{"formula": "Ca2Al2O5", "sg": "Ima2", "xc": "HSE06", "magnetic moment [μB/formula unit]": 0.00}
{"formula": "Ti5Ag3", "sg": "No. 115", "xc": "HISS", "remark": "another spin order may be lower", "magnetic moment [μB/formula unit]": 6.89}
{"formula": "LuRh2B2", "sg": "No. 70", "xc": "r2SCAN", "magnetic moment [μB/formula unit]": 0.00}
{"formula": "RbCeMgBr6", "sg": "P-31c", "xc": "r2SCAN+U", "magnetic moment [μB/formula unit]": 1.00}
{"formula": "H4NiO2Br2", "sg": "No. 12", "xc": "PBEsol+SOC", "remark": "another spin order may be lower", "magnetic moment [μB/formula unit]": 2.00}
{"formula": "Mo2Ag2CoAl3", "sg": "No. 99", "xc": "WC", "remark": "another spin order may be lower", "magnetic moment [μB/formula unit]": 2.09}
{"formula": "potassium monouranate", "sg": "No. 139", "xc": "r2SCAN+rVV10", "magnetic moment [μB/formula unit]": 0.00}
{"formula": "L12 MnPt3", "xc": "TPSS", "magnetic moment [μB/formula unit]": 4.29}
{"formula": "Mg5TeSe4", "sg": "I-4m2", "xc": "r2SCAN+rVV10", "magnetic moment [μB/formula unit]": 0.00}
{"formula": "Rb5PdO2Te", "sg": "P4/mmm", "xc": "r2SCAN+rVV10", "magnetic moment [μB/formula unit]": 0.00}
{"formula": "Lu2Hf4O11", "sg": "No. 8", "xc": "r2SCAN", "magnetic moment [μB/formula unit]": 0.00}
{"formula": "ScCoSn", "sg": "No. 131", "xc": "r2SCAN", "magnetic moment [μB/formula unit]": 0.00}